Computed values

We ran DFT (r2SCAN) on the cubic titania(110) surface [Fm-3m] and found that its specific surface energy is 0.43 J/m2. As measured, TiO2 (rutile, P42/mnm) has a mean surface energy of 2.2 J/m² (anhydrous surface).